DFT results

[r2SCAN+rVV10] PaYTl2Se4 [P2/m, #10]: distance between the nearest yttrium and selenium atoms = 2.87 Å, distance between the nearest protactinium and selenium atoms = 2.90 Å, distance between the nearest thallium and selenium atoms = 3.27 Å
[DFT (r2SCAN)] Sn4InAu3Ba2 [P-4m2, #115]: distance between the nearest gold and tin atoms = 2.73 Å, distance between the nearest indium and tin atoms = 2.90 Å, distance between the nearest barium and tin atoms = 3.65 Å